Simulation summary

NaNiP3O9 [R3]
functional: HSE
largest unsigned sphere-projected magnetic moment among nickel sites: 1.75 Bohr magnetons

Ba2PuO2(AsO4)2 [C2/m]
functional: r2SCAN+U
number of electrons in occupied 4s states per As atom: 0.5
barycentre of the filled part of the As 4s band referenced to the valence band edge E_v: -7.52 eV
number of electrons in occupied 4p states per As atom: 1.2
barycentre of the filled part of the As 4p band referenced to the valence band edge E_v: -4.11 eV
number of electrons in occupied 2p states per O atom: 4.8
barycentre of the filled part of the O 2p band referenced to the valence band edge E_v: -2.03 eV